* CaScNi10 (Pmmm, orthorhombic): r²SCAN formation energy relative to the convex hull 8 meV per atom, atomization energy per atom 4.55 eV per atom, density of states at the Fermi level 0.76 per eV per atom, γ_band 21.5 mJ/(mol K²), ρ 7.19 g/cc
* Dy6Co2Ga (Immm, orthorhombic): r²SCAN formation energy relative to the convex hull 12 meV per atom, density of states at the Fermi level 0.58 per eV per atom, γ_band 12.24 mJ/(mol K²), ρ 8.97 g/cc, net moment of the non-4f electrons 0.00 μB per formula unit